DFT results

According to the study of a defect (r2SCAN+rVV10, against HSE06's band edges), a Co_Sb center in Sb₁₆Se₂₁S₃ in P1̄, no. 2 has an E_form (mid-gap Fermi level, growth conditions favoring the defect) of 1.22 eV.